1. ScSeI (P4/nmm): r2SCAN+rVV10 cell volume (6 atoms) 175.9 Å³, volume per atom 29.32 Å³
2. Ga3Al2PAs4 (R3m): PET-OMat-S (machine-learned potential) cell volume (hexagonal axes) 693.4 Å³, number of formula units Z 3
3. Ag3ScIn2Te6 (I-42d): r2SCAN+rVV10 cell volume 1608 Å³, number of formula units Z 4, volume per atom 33.51 Å³
4. InGaSbAs (P3m1): PBE cell volume 118.8 Å³, number of formula units Z 1
5. Li4Mg2SiGeO8 (Pm): PBEsol cell volume 167.5 Å³, number of formula units Z 1, volume per atom 10.47 Å³
6. PuCu2Si2 (I4/mmm): r2SCAN (remark: not the ground state) cell volume (10 atoms) 158.6 Å³
7. Fe2Rh8Zn2Sn3Pb (I4/mmm): r2SCAN cell volume 484.9 Å³, number of formula units Z 2, volume per atom 15.15 Å³
8. Zr3OS (Cmcm): PBE cell volume (Z = 4) 318.8 Å³, volume per atom 15.94 Å³
9. CuBe (Pm-3m): r2SCAN cell volume (2 atoms) 19.14 Å³
10. MnPd2F6 (C2/m): r2SCAN+U cell volume (Z = 2) 248.0 Å³
11. akimotoite (MgSiO3) (R-3): SevenNet-l3i5 (machine-learned potential) cell volume (hexagonal axes, 30 atoms) 271.8 Å³
12. ZnHfO3 (R3c): PET-MAD-S 1.6 (machine-learned potential) cell volume (hexagonal axes, 30 atoms) 346.5 Å³, volume per atom 11.55 Å³
13. wurtzite CdTe (P6_3mc): PBE cell volume (Z = 2) 143.6 Å³
14. Sn3CSi (R3m): SevenNet-l3i5 (machine-learned potential) cell volume (hexagonal axes, Z = 6) 699.8 Å³
15. Cu2Co3O4 (Pca21): r2SCAN+U cell volume 866.9 Å³, number of atoms in the cell 72, volume per atom 12.04 Å³
16. HfZrNb2N4 (P3m1): rev-vdW-DF2 cell volume 111.3 Å³, number of formula units Z 1
17. 1T-PtTe2: optB86b-vdW cell volume (Z = 1) 75.09 Å³
18. BaAg2Te2 (I4/mmm): HSE06 cell volume (Z = 2) 294.9 Å³, volume per atom 29.49 Å³
19. ScAgGe (P-62m): vdW-DF-C09 cell volume (9 atoms) 163.2 Å³
20. SrSnS2 (Cm): PBEsol cell volume 204.1 Å³, number of formula units Z 2
21. Fe5Pt (Cmmm): EAM (force field) cell volume 138.2 Å³, number of formula units Z 2
22. In2O (R-3m): r2SCAN+D3(BJ) cell volume (hexagonal axes) 356.8 Å³, number of formula units Z 6
23. Mn3Fe9O16 (Pmm2): PBE+U cell volume (28 atoms) 322.3 Å³
24. GeSn5N8 (I-4): PET-MAD-S 1.6 (machine-learned potential) cell volume 402.1 Å³, number of formula units Z 2
25. Sn3SiO8 (P2): PET-OMat-S (machine-learned potential) cell volume 133.9 Å³, number of formula units Z 1
26. Cd2Hg3ZnSe3Te3 (Cm): Stillinger-Weber (force field) cell volume (24 atoms) 716.1 Å³
27. SrHgO2 (R-3m): r2SCAN cell volume (hexagonal axes, Z = 3) 242.6 Å³
28. MgZnSiO4 (Cm): r2SCAN cell volume 142.8 Å³, number of formula units Z 2
29. C4H8O2 (P-1): r2SCAN+rVV10 cell volume 462.0 Å³, number of atoms in the cell 56
30. YTaO4 (P2_1): PBEsol cell volume 140.5 Å³, number of formula units Z 2
31. SrHgF4 (I41/amd): r2SCAN+rVV10 cell volume (Z = 4) 359.8 Å³
32. WMoSe2S2 (P-3m1): HSE06+D3 cell volume (12 atoms) 213.0 Å³